monoclinic ScNi₃As₂ (C2/m)
functional: r2SCAN
magnetic moment: 0.00 μB per formula unit

NiV3O6 (R3)
functional: r2SCAN
net moment: 3.0 μB per formula unit

tetragonal Al₈Si (I4/mmm)
functional: r2SCAN
net moment: 0.00 μB/formula unit

monoclinic La₃NiPt (C2/m)
functional: r2SCAN
total magnetic moment per formula unit: 0.43 μB

hexagonal ReB₃ (P6̄m2)
functional: r2SCAN
total magnetic moment: 0.00 μB/formula unit

C40 NbSi₂
functional: r2SCANh
net magnetic moment per formula unit: 0.00 μB

melilite-type Ba₂MgSi₂O₇
functional: HSE06
magnetic moment: 0.00 μB/formula unit

rhombohedral FePd (R3̄m)
functional: PBEsol
magnetic moment: 3.25 μB per formula unit